{"compound": "NeAs2", "space_group": "P63/mmc", "method": "r²SCAN+D4", "conduction-band density of states effective mass [m0]": 1.88, "smallest vertical gap to the next band up among states near the conduction band edge [eV]": 0.00, "lightest principal electron mass [m0]": 0.23, "electron effective mass in the heaviest direction [m0]": 3.00, "splitting between the lowest and next conduction bands at the conduction band minimum [eV]": 0.13, "DOS effective mass m_d* for holes [m0]": 2.15}
{"compound": "GeIBr", "space_group": "Pmmn", "method": "r²SCAN+D4", "conduction-band density of states effective mass [m0]": 2.49, "smallest vertical gap to the next band up among states near the conduction band edge [eV]": 0.00, "lightest principal electron mass [m0]": 0.07, "electron effective mass in the heaviest direction [m0]": 13.39, "splitting between the lowest and next conduction bands at the conduction band minimum [eV]": 0.00, "DOS effective mass m_d* for holes [m0]": 1.41}